First-principles data

DFT (r2SCAN) gives Ba7Cd2Zn4Hf4O21 [Cmmm] a unit cell volume (76 atoms) of 1209 Å³ and a volume per atom of 15.91 Å³. PET-OMat-S (machine-learned potential) predicts that Cd3SeTe2 [P3m1] has a unit cell volume (6 atoms) of 204.9 Å³. DFT (r2SCAN) gives LaNi2Si2 [I4/mmm] a unit cell volume (Z = 2) of 162.9 Å³ and a volume per atom of 16.29 Å³. DFT (LDA) gives Fe [Im-3m] a unit cell volume of 20.80 Å³ and a number of atoms in the cell of 2. SevenNet-0 (machine-learned potential) predicts that Cu2CdO4 [Fd-3m] has a unit cell volume (56 atoms) of 661.5 Å³. HISS predicts that VW [Pm-3m] has a unit cell volume of 28.37 Å³, a number of atoms in the cell of 2 and a volume per atom of 14.19 Å³. DFT (r2SCAN) gives Pr22ThOs7Tl4 [Cmc2_1] a unit cell volume (Z = 4) of 4023 Å³ and a volume per atom of 29.58 Å³. PET-MAD-S 1.6 (machine-learned potential) gives Mg5PbSSe5 [R3] a unit cell volume (hexagonal axes) of 984.4 Å³, a number of atoms in the cell of 36 and a volume per atom of 27.34 Å³. MACE-MPA-0 (machine-learned potential) predicts that ordered Hf0.5Ti1.5Mn [P4/mmm] has a unit cell volume of 91.76 Å³, a number of atoms in the cell of 6 and a volume per atom of 15.29 Å³. DFT-PBEsol predicts that HfVSi [P4/nmm] has a unit cell volume of 93.89 Å³ and a number of atoms in the cell of 6. r2SCAN+rVV10 predicts that NiWTe4 [P2_1/m] has a unit cell volume (Z = 2) of 301.3 Å³. DFT (r2SCAN) predicts that Mg5Ru [C2/m] has a unit cell volume (Z = 2) of 231.4 Å³. DFT-PBE gives ordered CdS0.5Se0.5 [R3m] a unit cell volume (hexagonal axes, 12 atoms) of 334.9 Å³ and a volume per atom of 27.91 Å³. DFT-PBEsol gives BeMgCd2Te4 [P-42m] a unit cell volume of 244.1 Å³ and a number of formula units Z of 1. DFT (r2SCAN) predicts that TlF [Pm-3m] has a unit cell volume (Z = 1) of 37.77 Å³ and a volume per atom of 18.88 Å³. r2SCAN+rVV10 gives Li2TlPuCl8 [Cmmm] a unit cell volume (Z = 2) of 595.9 Å³ and a volume per atom of 24.83 Å³.